Sn2CdHgCs4 (P-1) | r2SCAN+rVV10 | unit cell volume 759.8 Å³ | number of formula units Z 2
MgZn2CdS2Se2 (Pm) | HSE06 | unit cell volume (8 atoms) 188.9 Å³
PbSnZn4Ge2As8 (C2) | HSE06 | unit-cell volume (32 atoms) 775.0 Å³
YC (Cmcm) | HSE06 | conventional cell volume 127.8 Å³ | number of atoms in the cell 8
ordered Mg0.75Hg0.25S (Cmmm) | r²SCAN | cell volume 298.6 Å³ | number of atoms in the cell 16 | volume per atom 18.66 Å³
AlGa2O4 (Imma) | r²SCAN | unit cell volume (Z = 4) 288.1 Å³ | volume per atom 10.29 Å³
Sc4BBr3Cl2 (C2/m) | r²SCAN | cell volume V 454.2 Å³ | number of atoms in the cell 20
HgCaSrAs2 (Cmc2_1) | MACE-MPA-0 (machine-learned potential) | unit cell volume 543.3 Å³ | number of formula units Z 4 | volume per atom 27.16 Å³
alpha-MgH2 | HSE06 | cell volume 60.36 Å³ | number of formula units Z 2
ordered Ta0.5Nb0.5Bi (Imm2) | PET-OMAD-S (machine-learned potential) | cell volume 179.2 Å³ | number of atoms in the cell 8 | volume per atom 22.40 Å³
Mn13Cu11O32 (C2/m) | r²SCAN | unit cell volume 1135 Å³ | number of formula units Z 2
AuCu2CoReGe (I4/mmm) | r²SCAN | unit cell volume 326.6 Å³ | number of atoms in the cell 24